{"formula": "CaPb3", "sg": "#221", "xc": "HSE06 + SOC", "Seebeck coefficient S (undoped, DOS scattering, 300 K) [uV/K]": 8, "Seebeck coefficient S (undoped, DOS scattering, 600 K) [uV/K]": 12, "Seebeck coefficient S (undoped, DOS scattering, 900 K) [uV/K]": 11}
{"formula": "GaPdRuZn", "sg": "#216", "xc": "DFT-PBEsol", "atomic volume [Å³ per atom]": 13.5}
{"formula": "Au5MgZn", "sg": "#123", "xc": "DFT-r2SCAN", "D(E_F) [per eV per atom]": 0.29}
{"formula": "Mg3Pd12Ag", "sg": "P4/mmm", "xc": "DFT-r2SCAN", "maximum ρλ over the transport axes [×10⁻¹⁶ Ω m²]": 9.74}
{"formula": "In2Se4Zn", "sg": "#111", "case": "evaluated at temperature T = 600 K", "xc": "r2SCAN+rVV10", "3rd-order/2nd-order force ratio in percent for thermal displacements with classical statistics": 28, "four-phonon percentage of the total scattering rate of heat-carrying phonons": 20, "percentage contribution of tunneling to thermal conductivity": 4}
{"formula": "AlGa3Sc4", "sg": "#8", "xc": "SG4", "atomic volume [Å³ per atom]": 19.2}
{"formula": "C2H6Cl5TaTe", "sg": "#36", "case": "at 3 gigapascals", "xc": "DFT (LDA)", "remark": "doubtful", "average electron effective mass [m_0]": 2.31}
{"formula": "cubic perovskite BaBiO3", "xc": "DFT-r2SCAN", "calculated band gap [eV]": 0.00}
{"formula": "ScW4Zr", "sg": "#216", "case": "under biaxial strain of -2.25% in the (111) plane, other dimensions fixed", "xc": "DFT-r2SCAN", "lowest zone-centre optic mode frequency (negative when imaginary) [cm^-1]": 135.9}
{"formula": "C2H8Ag2ClN5O3S2", "sg": "#2", "xc": "r2SCAN+rVV10", "calculated band gap [eV]": 2.72}
{"formula": "HfZrO4", "sg": "Pc", "case": "Li migration by the interstitial mechanism, ordered ferroelectric, charge +1", "xc": "DFT-HSE06", "migration energy barrier along the [1 0 0] direction [eV]": 1.18}
{"formula": "F8Na5Tl", "sg": "#82", "xc": "DFT-r2SCAN", "convex hull distance ΔE_hull [meV atom⁻¹]": 19, "cohesive energy [eV/atom]": 3.73, "theoretical density [g/cm³]": 4.73, "E_form (SOC) [eV/atom]": -2.683}